DFT results

Compound; Symmetry; System; Method; Remark; Result; experiment
Nb4GaB; P4/mcc, no. 124; -; r2SCAN meta-GGA; -; "imaginary dielectric function ε_2 (interband only) at 0.5 eV 60; imaginary dielectric function ε_2 (interband only) at 0.75 eV 38; imaginary dielectric function ε_2 (interband only) at 1 eV 33; imaginary dielectric function ε_2 (interband only) at 1.25 eV 39; imaginary dielectric function ε_2 (interband only) at 1.5 eV 34; imaginary dielectric function ε_2 (interband only) at 2 eV 29"; -
P21/c La2SiO5(10-1) on I4/mmm K2HgO2(001); -; -; r²SCAN+rVV10 with HSE06 band edges; -; "VBO (La2SiO5 − K2HgO2) -1.10 eV; CBO (La2SiO5 − K2HgO2) 1.86 eV"; -
CoNi3Pd; P21/m, no. 11; -; r2SCAN meta-GGA; -; formation enthalpy 0.07 eV per atom; -
Ag2CdSiSe2S2; Fmm2, no. 42; -; r2SCAN meta-GGA; signs depend on the cell's orientation; "51 component of the linear electro-optic tensor r 2.97 pm/V; 23 component of the linear electro-optic tensor r -2.64 pm/V; 42 component of the linear electro-optic tensor r -2.36 pm/V; 13 component of the linear electro-optic tensor r 2.20 pm/V; 33 component of the linear electro-optic tensor r -0.12 pm/V"; -
Ga2Si2O7; P21/c; Mg on Ga's site; r²SCAN with HSE06 band edges; -; "ZPL position for electron capture by a center of charge 0 4.27 eV; Franck-Condon shift d_FC for capture of an electron by a center of charge 0 1.56 eV; ⟨ħω⟩ (e⁻ capture, initial q = 0) 73 meV; Huang–Rhys factor S (lower bound, electron capture, q = 0) 21.4; classical barrier for nonradiative electron capture in the 0 charge state 1.18 eV; luminescence peak if a centre of charge 0 captures an electron radiatively 2.71 eV"; -
Ba2AuZn4Ge3; P-4m2, no. 115; -; r2SCAN meta-GGA; metallic, and in good metals electrons carry most of the heat; "v_t 1.81 km s⁻¹; Debye velocity 2.03 km s⁻¹; T_Debye 216 K; minimum lattice thermal conductivity κ_min 0.51 W/(m·K)"; -
Sc4PS2; Cmcm, no. 63; -; r2SCAN meta-GGA; -; "average Bader charge of Sc 1.42 e; average Bader charge of P -2.12 e; average Bader charge of S -1.77 e"; -
CuMn2O4; I41/amd, no. 141; -; r²SCAN+U; -; electronic DOS at the Fermi energy 0.31 per eV per atom; -
D022 TiAl3; -; -; r2SCAN meta-GGA; -; "dω_max/dP 4.5 cm-1/GPa; γ_i of the highest-frequency mode 1.43; γ_min for phonon modes with ω ≥ 50 cm-1 1.43; bulk modulus of elasticity 115 GPa"; bulk modulus = 105.6 GPa (tI8, polycrystal, average of single-crystal constants)
AlTaO4; Pbcn, no. 60; hole trapped by its own lattice distortion; r2SCAN meta-GGA; -; "trapping energy E_trap 0.70 eV; E_t − E_v 2.06 eV; strain energy of the distorted lattice 1.36 eV; activation energy for hopping 0.21 eV"; -
ScPt2Zn; I4/mmm, no. 139; -; vdW-DF3-opt1; -; "density of states within about 0.2 eV of the Fermi energy 0.290 states/eV per atom; Fermi-surface average of v_F 7.378 10⁵ m/s"; -
NH4Fe(HCO2)Cl2; C2/c; -; r²SCAN+U+rVV10; -; Θ_CW 1.7 K; -
sulvanite Cu3VS4; -; interstitial H; HSE06 hybrid DFT; -; "(+1/0) level relative to the valence band maximum 0.45 eV; (+1/0) level's depth below the conduction band minimum 1.58 eV"; -
ZrHTeCl; R3m, no. 160; -; r²SCAN+rVV10 shifted to the HSE06 gap; -; "n_o(589 nm) 3.66; n_c(589 nm) 2.87"; -
(001)-oriented cotunnite PbCl2 surface; -; t_film = 10.0 Å; TASK; -; surface EA 3.26 eV; -
Zr6ZnGa5; Immm, no. 71; -; r2SCAN meta-GGA; -; "zz component of the Zn electric-field-gradient tensor in its principal axis system -5.10 ×10²¹ V/m²; η of the EFG at Zn 0.04; size of the Zn NMR quadrupolar coupling C_Q 15.1 MHz; highest ν_NQR(Zn) 4.52 MHz"; -
Ta2AlB6; P6/mmm; -; r2SCAN meta-GGA; -; "Fermi-level DOS projected onto Ta 5d orbitals (per eV per Ta atom) 0.56; Fermi-level DOS projected onto Al 3p orbitals (per eV per Al atom) 0.027; Fermi-level DOS projected onto B 2p orbitals (per eV per B atom) 0.10"; -
BaAlSi5O2N7; P1, no. 1; -; r2SCAN meta-GGA; -; "average Bader charge of Ba 1.61 e; average Bader charge of Al 2.53 e; average Bader charge of Si 3.22 e; average Bader charge of O -1.71 e; average Bader charge of N -2.40 e"; -
V2Mn3Ge2; R3m, no. 160; -; r2SCAN meta-GGA; -; "volume magnetization μ_0M 0.66 T; P(E_F) -19 %"; -
Sr2NiPt3Si4; P-4m2, no. 115; -; r2SCAN meta-GGA; -; "stiffness coefficient c11 193 GPa; stiffness coefficient c12 65.4 GPa; stiffness coefficient c13 98.9 GPa; stiffness coefficient c33 161 GPa; stiffness coefficient c44 65.3 GPa; stiffness coefficient c66 27.9 GPa"; -
InSiSe3; C2/m; -; r²SCAN+rVV10; -; "zz component of the In electric-field-gradient tensor in its principal axis system -9.44 ×10²¹ V/m²; η of the EFG at In 0.09; size of the In NMR quadrupolar coupling C_Q 176 MHz; highest ν_NQR(In) 29.4 MHz; zz component of the Si electric-field-gradient tensor in its principal axis system -0.88 ×10²¹ V/m²; η of the EFG at Si 0.00"; -
NaMnGeF5; C2/c, no. 15; -; r²SCAN+U; -; "average Bader charge of Na 0.91 e; average Bader charge of Mn 1.65 e; average Bader charge of Ge 1.53 e; average Bader charge of F -0.82 e"; -
EuIrSi3; I4mm; -; r2SCAN meta-GGA; -; volume 17.6 A^3/atom; -
Cu3Al5; Fmm2, no. 42; -; BLYP; -; calculated E_gap 0.00 eV; -